DFT results

Q: What does r²SCAN give for monoclinic Ba₂BiGa₁₁O₂₀ (Cm)?
A: The main component Vzz of the EFG tensor at Bi is -54.2 ×10²¹ V/m², the Bi-site field-gradient asymmetry parameter is 0.10, the magnitude of CQ(Bi) is 553 MHz and the highest NQR transition frequency for Bi is 92.0 MHz.

Task: estimate the r²SCAN result for Cs2TiO(P2O7) (Pnma).
Answer: main component Vzz of the EFG tensor at Ti -0.92 ×10²¹ V/m², Ti-site field-gradient asymmetry parameter 0.59, magnitude of CQ(Ti) 5.49 MHz, highest NQR transition frequency for Ti 1.13 MHz, main component Vzz of the EFG tensor at P 5.91 ×10²¹ V/m² and P-site field-gradient asymmetry parameter 0.79

Task: estimate the r2SCAN+rVV10 result for rhombohedral ordered FrBr₀.₃₇₅Cl₀.₆₂₅ (R3̄m).
Answer: main component Vzz of the EFG tensor at Br 0.35 ×10²¹ V/m², Br-site field-gradient asymmetry parameter 0.87, magnitude of CQ(Br) 2.59 MHz and highest NQR transition frequency for Br 1.45 MHz

Task: estimate the r2SCAN+U result for Ba3SrMo2O9 (P-3m1).
Answer: main component Vzz of the EFG tensor at Sr -6.60 ×10²¹ V/m², Sr-site field-gradient asymmetry parameter 0.00, magnitude of CQ(Sr) 48.6 MHz, highest NQR transition frequency for Sr 8.11 MHz, main component Vzz of the EFG tensor at Mo -14.3 ×10²¹ V/m² and Mo-site field-gradient asymmetry parameter 0.00